Calculated properties

When cubic gallium phosphide is calculated with PBE+D3(BJ), the volume of the conventional unit cell is 165.3 Å³ and the number of atoms in the cell is 8.
When MgSnO3 (Cmcm) is calculated with DFT-LDA, the volume of the conventional unit cell (20 atoms) is 209.1 Å³ and the volume per atom is 10.45 Å³.
When AcB6 (Pm-3m) is calculated with DFT (r2SCAN), the volume of the conventional unit cell is 74.27 Å³ and the number of formula units Z is 1.
We ran hybrid DFT (HSE06) on TaTi<sub>2</sub>Al<sub>4</sub> (I4/mmm) and found that its volume of the conventional unit cell is 226.0 Å³ and its number of formula units Z is 2.
We ran PET-OMat-S (machine-learned potential) on Cu<sub>2</sub>Te (copper(I) telluride) (Fm-3m) and found that its volume of the conventional unit cell (Z = 4) is 232.5 Å³.
We ran DFT (r2SCAN) on Fe<sub>4</sub>Ru<sub>5</sub>Rh<sub>3</sub>Sn<sub>4</sub> (P-43m) and found that its volume of the conventional unit cell (16 atoms) is 238.1 Å³ and its volume per atom is 14.88 Å³.
We ran DFT (PBEsol) on CaZnSSe (P-4m2) and found that its volume of the conventional unit cell is 207.6 Å³ and its number of formula units Z is 2.
When Cd<sub>3</sub>Hg<sub>3</sub>SeTe<sub>5</sub> (Cm) is calculated with DFT (PBEsol), the volume of the conventional unit cell is 803.1 Å³, the number of formula units Z is 2 and the volume per atom is 33.46 Å³.
When CuZn3Se4 (P-43m) is calculated with DFT (r2SCAN), the volume of the conventional unit cell (8 atoms) is 176.6 Å³.
When Na<sub>3</sub>BaCa<sub>3</sub> (P-6m2) is calculated with DFT (r2SCAN), the volume of the conventional unit cell is 304.5 Å³, the number of formula units Z is 1 and the volume per atom is 43.50 Å³.
When YAg<sub>4</sub>In (F-43m) is calculated with PET-MAD-S 1.6 (machine-learned potential), the volume of the conventional unit cell (24 atoms) is 482.5 Å³.
We ran r2SCAN+rVV10 on Cd<sub>3</sub>SeTe<sub>2</sub> (P-3m1) (remark: doubtful: two programs disagree under rev-vdW-DF2) and found that its volume of the conventional unit cell is 156.6 Å³ and its number of formula units Z is 1.
We ran DFT (r2SCAN) on VO(OH) (vanadium oxyhydroxide) (Pnma) and found that its volume of the conventional unit cell (Z = 4) is 139.5 Å³.
We ran DFT (PBE) on SnGe3S4 (Cmmm) and found that its volume of the conventional unit cell is 339.5 Å³ and its number of formula units Z is 2.
We ran PET-OMat-S (machine-learned potential) on NbP (niobium phosphide) (I4<sub>1</sub>md) and found that its volume of the conventional unit cell (Z = 4) is 129.2 Å³.
We ran r2SCAN+rVV10 on GeTe (germanium telluride) (Pnma) and found that its volume of the conventional unit cell is 226.8 Å³ and its number of formula units Z is 4.
When Au6SnSb2 (Fdd2) is calculated with DFT (r2SCAN), the volume of the conventional unit cell is 1578 Å³ and the number of atoms in the cell is 72.
When TiTe<sub>2</sub> (titanium ditelluride) (P6<sub>3</sub>mc) is calculated with r2SCAN+D3(BJ), the volume of the conventional unit cell (Z = 2) is 165.1 Å³.
We ran AM05 on NaHNb<sub>2</sub>O<sub>6</sub> (R3) and found that its volume of the conventional unit cell (hexagonal axes) is 359.6 Å³ and its number of atoms in the cell is 30.
When NaSrSnBiO<sub>6</sub> (F-43m) is calculated with DFT (r2SCAN), the volume of the conventional unit cell (40 atoms) is 549.7 Å³ and the volume per atom is 13.74 Å³.
When Ti2P4Te (P-6m2) is calculated with PET-OMAD-S (machine-learned potential), the volume of the conventional unit cell is 166.6 Å³ and the number of formula units Z is 1.
We ran MACE-MPA-0 (machine-learned potential) on ScVMnCo (P4mm) and found that its volume of the conventional unit cell is 54.25 Å³, its number of atoms in the cell is 4 and its volume per atom is 13.56 Å³.
When Ga<sub>2</sub>PAs (Pmn2<sub>1</sub>) is calculated with PET-MAD-S 1.6 (machine-learned potential), the volume of the conventional unit cell is 171.8 Å³ and the number of formula units Z is 2.
When HfTe (P-6m2) is calculated with DFT (r2SCAN), the volume of the conventional unit cell is 46.89 Å³ and the number of formula units Z is 1.
We ran DFT (r2SCAN) on BaSn (Cmcm) and found that its volume of the conventional unit cell is 319.6 Å³ and its number of atoms in the cell is 8.
We ran DFT (PBEsol) on InGa<sub>3</sub>PNAs<sub>2</sub> (Pmm2) and found that its volume of the conventional unit cell is 159.1 Å³ and its number of atoms in the cell is 8.
We ran DFT (r2SCAN) on SrPb<sub>3</sub>S<sub>4</sub> (R-3m) and found that its volume of the conventional unit cell (hexagonal axes) is 647.5 Å³, its number of formula units Z is 3 and its volume per atom is 26.98 Å³.
We ran DFT (PBE) on β-lead(II) fluoride and found that its volume of the conventional unit cell is 212.0 Å³ and its number of atoms in the cell is 12.
When Mo<sub>3</sub>Ge (Pm-3m) is calculated with DFT (PBEsol), the volume of the conventional unit cell (4 atoms) is 59.90 Å³.
When MnGa<sub>2</sub>Se<sub>4</sub> (manganese gallium selenide) (I-4) is calculated with DFT (r2SCAN), the volume of the conventional unit cell is 352.7 Å³, the number of atoms in the cell is 14 and the volume per atom is 25.19 Å³.
We ran DFT (r2SCAN) on Li<sub>3</sub>YIn<sub>4</sub> (Fmm2) and found that its volume of the conventional unit cell (32 atoms) is 715.2 Å³.
When Al<sub>5</sub>P<sub>4</sub>As (R-3m) is calculated with hybrid DFT (HSE06), the volume of the conventional unit cell (hexagonal axes) is 491.1 Å³ and the number of formula units Z is 3.